Simulation summary

Task: estimate the r2SCAN+SOC result for hole carriers in orthorhombic potassium cyanide [Pmmn].
Answer: thermoelectric power (TEP) at 600 K with doping of 1e+18 per cubic centimetre 774 μV K⁻¹, thermoelectric power (TEP) at 600 K with doping of 1e+19 per cubic centimetre 575 μV K⁻¹, thermoelectric power (TEP) at 600 K with doping of 1e+20 per cubic centimetre 378 μV K⁻¹ and thermoelectric power (TEP) at 600 K with doping of 1e+21 per cubic centimetre 195 μV K⁻¹